First-principles data

Compound & Space group & Functional & Result \\
\hline
ordered Sn₀.₅Si₀.₂₅Ge₀.₂₅Se₂ & P1̄ & HSE06+D3(BJ) & unit cell volume (12 atoms) 272.6 Å³ \\
BiSb & Pnma & r2SCAN+D4 & unit cell volume (Z = 8) 529.8 Å³ \\
ScIrRh₆ & Fm3̄m & DFT (PBEsol) & unit cell volume (32 atoms) 446.3 Å³; volume per atom 13.95 Å³ \\
BaLaCuSeS₂ & Cmcm & r2SCAN+rVV10 & unit cell volume (Z = 4) 629.0 Å³ \\
ZrNbN₂ & I4₁/amd & r2SCAN meta-GGA & unit cell volume (16 atoms) 181.9 Å³ \\
Co₅Ni₃ & I4̄m2 & r2SCAN meta-GGA & unit cell volume (16 atoms) 170.2 Å³ \\
zinc-blende Sn₀.₅Ge₀.₅ & - & DFT-LDA & unit cell volume 222.3 Å³; number of atoms in the cell 8; volume per atom 27.78 Å³ \\
SnMn₂F₆ & P3̄1m & MACE-MPA-0 (machine-learned potential) & unit cell volume 145.7 Å³; number of formula units Z 1 \\
Na₆SbPTe₈ & Amm2 & r2SCAN meta-GGA & unit cell volume 1014 Å³; number of atoms in the cell 32; volume per atom 31.70 Å³ \\
TaW4MoN6 & P-6m2 & r2SCAN meta-GGA & unit cell volume (Z = 1) 124.0 Å³; volume per atom 10.34 Å³ \\
Pd8Pt2Ga & C2/m & r2SCAN meta-GGA & unit cell volume 326.5 Å³; number of formula units Z 2 \\
ordered Si₀.₂₅Ge₀.₇₅ & P3m1 & DFT-LDA & unit cell volume 171.4 Å³; number of atoms in the cell 8 \\
Hf₄₄PtB₉₀ & Cmmm & r2SCAN meta-GGA & unit cell volume (270 atoms) 2668 Å³ \\
ordered Sr₀.₅Ca₀.₅O & Fd3̄m & r2SCAN+rVV10 & unit cell volume (64 atoms) 977.9 Å³; volume per atom 15.28 Å³ \\
Ag₃TaSe₄ & P4̄3m & DFT (PBEsol) & unit cell volume 227.8 Å³; number of atoms in the cell 8 \\
RhNbO₄ & P2/c & r2SCAN meta-GGA & unit cell volume (12 atoms) 132.1 Å³ \\